With r²SCAN, we obtain for PbTi2O5 (space group Pmmn) a net spin moment of 0.00 μB/atom. With r²SCAN+rVV10, we obtain for PdBrCl (space group P2_1/c) a crystallographic density D_x of 5.03 g/cc, a formation energy with respect to competing phases of 7 meV atom⁻¹ and a cohesive energy of 2.96 eV per atom. Calculations on Mg3Ni2Al2O8 (space group C2/m) with r²SCAN+U yield a formation enthalpy of -2.64 eV per atom. Calculations on a two-dimensional crystal of gamma-GaSe (4L) with MACE-MPA-0+D3(BJ) (machine-learned potential) yield a cleavage energy of 0.34 J m⁻².